Formula, Symmetry, System, Functional, Maximum PF/τ at room temperature [×10¹⁰ W/(m K² s)], Maximum PF/τ at 600 K [×10¹⁰ W/(m K² s)], Maximum PF/τ at 900 K [×10¹⁰ W/(m K² s)]
Cd₂HgSe₃, #9, conduction electrons, HSE06+SOC, 1.1, 2.9, 5.3
potassium biselenite, #2, conduction electrons, HSE06+SOC, 11, 25, 37